First-principles data

When BaAg₂Zn (R3m) is calculated with r2SCAN, the atomic volume is 26.5 Å^3/atom. We ran r2SCAN on BaSb2 (P21/m) and found that its modulus of rigidity (G) is 16 GPa and its Young's modulus is 41 GPa. When Sc₄In₂O₉ (P3̄c1) is calculated with r2SCAN, the K0 is 185 GPa. We ran r2SCAN on TiMnPt6 (P4/mmm) and found that its density of electronic states at εF is 0.66 per eV per atom. We ran r2SCAN on Sr₂(CN₂)Cl₂ (C2/m) and found that its E above hull is 0.0 meV atom⁻¹, its cohesive energy is 5.16 eV per atom and its mass per unit volume is 3.20 g/cm^3. When C6H18FeHgN4Sb2Se5 (P-1) is calculated with r2SCAN+rVV10 shifted to the HSE06 gap, the refractive index at 62° from [001] at a wavelength of 589 nm is 2.37, the refractive index at 28° from [001] at a wavelength of 589 nm is 2.41 and the refractive index at 589 nm for light polarized at 41° to a is 2.75. We ran G₀W₀@r2SCAN, before the exciton on Ca₃Cd₂O₅ (C2/m) and found that its one-shot GW bandgap before subtracting the exciton binding energy is 3.47 eV. When Ba₃Lu₄O₉ (R3) ((101̄0)-plane biaxial strain: -2.4%) is calculated with r2SCAN, the lowest ω_opt(Γ) (< 0 if imaginary) is 47.43 1/cm, the average ε∞ is 4.062 and the long-wavelength refractive index n∞ averaged over polarisation directions is 2.015. We ran r2SCAN+U on Na₂MnGeO₄ (Pc) and found that its site-averaged Mn spin moment (incl. induced contributions) is 5 μB. We ran r2SCAN+U on Ba₃FeNb₂O₉ (C2/m) and found that its valence-band separation Ev1 − Ev2 within the VBM spin channel is 1.22 eV. When Zn₆Se₂Te₃S (C2) is calculated with rev-vdW-DF2, the E_form is -0.37 eV per atom. When BaCaHfSnO₆ (F4̄3m) is calculated with r2SCAN, the E_form is -2.99 eV per atom. We ran r2SCAN with the coupling to phonons on BaLa₂Sc₂Ru₂As₂O₅ (I4/mmm) and found that its linear specific heat coefficient at the r2SCAN level is 17.17 mJ/(mol K²). When W₆O₁₅N (Pmma) is calculated with r2SCAN, the atomic volume is 12.6 Å^3/atom. We ran r2SCAN on RhPd₆Pt₅ (Immm) and found that its ρλ along the worst axis is 7.20 ×10⁻¹⁶ Ω m² and its current spin polarisation P is 15 %. We ran r2SCAN with HSE06 band edges on a Ge_{B} center in cristobalite-type boron phosphate (growth conditions giving the lowest defect formation energy) (remark: further charges may be stable) and found that its ΔEf(q = +1) with the Fermi energy at the VBM is -2.80 eV, its ΔEf(q = 0) with the Fermi energy at the VBM is 2.62 eV and its ΔEf(q = -1) with the Fermi energy at the VBM is 8.26 eV. When Ba₃Bi₂RuO₉ (P1̄) is calculated with r2SCAN, the Weiss temperature θW is -69 K. We ran r2SCAN on MgZn4SSe4 (I-4m2) (+2% uniaxial strain along [001]) and found that its lowest ω_opt(Γ) (< 0 if imaginary) is 49.43 1/cm. When a Sn_{Al} center (next to 4 Al and 8 Pt) in Pt₄CuAl₃ (C2/m) (sublattice concentration 1/12) is calculated with r2SCAN+SOC, the DOS near EF (about ±0.4 eV) is 0.263 states/eV per atom. When BeZnSe₂ (I4̄2d) is calculated with PBEsol, the ε(0) is 9.2. We ran r2SCAN+U and PBEsol+U on PtCrSbO₆ (P4₂nm) and found that its highest LO frequency of the IR-active modes is 788 1/cm. When Ca₂Cu₃As (R3̄m) is calculated with WC, the DOS near EF (about ±0.2 eV) is 0.546 states/eV per atom. When LaMnInS₃ (Pnma) is calculated with r2SCAN shifted to the HSE06 gap, the computed offset of the absorption onset above the band gap is 0.08 eV, the direct absorption onset at α = 10 μm⁻¹ is 2.64 eV, the direct absorption coefficient at 589 nm is 0.00 per μm and the theoretical maximum power conversion efficiency of a 0.5 μm thick solar cell from direct absorption is 18.5 %. We ran r2SCAN+rVV10 with HSE06 band edges on rhombohedral NiS(101̄1) on orthorhombic PdF₄(100) (remark: this method failed a lab check: a barrier's change between two metals on one substrate) and found that its n-type Schottky barrier height is 0.987 eV and its p-type Schottky barrier height is 1.97 eV.